Simulation summary

Cd2MnI6 in #162 was studied in r2SCAN+rVV10, where its volume of the conventional unit cell (Z = 1) equals 316.1 Å³.

LaTiNSe2 in #24 was studied in PBEsol, where its volume of the conventional unit cell (Z = 4) equals 387.2 Å³ and its volume per atom equals 19.36 Å³.

Within GFN1-xTB (tight binding), Mo3SnS8 in #25 (remark: doubtful: it relaxed to a cell whose proportions differ from the given one's by over 8%) is found to have a volume of the conventional unit cell (Z = 1) of 217.0 Å³.

SrCd2P2 in P-3m1 was studied in PBE, where its volume of the conventional unit cell (Z = 1) equals 121.8 Å³ and its volume per atom equals 24.37 Å³.

iron monophosphide in #109 was studied in r2SCAN (remark: doubtful), where its volume of the conventional unit cell (Z = 4) equals 95.29 Å³ and its volume per atom equals 11.91 Å³.

Si2CGe in #160 was studied in PET-OMat-S (machine-learned potential), where its volume of the conventional unit cell (hexagonal axes, Z = 3) equals 192.8 Å³ and its volume per atom equals 16.07 Å³.

K2SiAs2 in #72 was studied in PBEsol, where its volume of the conventional unit cell (20 atoms) equals 582.4 Å³.

Ag8Zn in #139 was studied in r2SCAN, where its volume of the conventional unit cell (18 atoms) equals 304.4 Å³.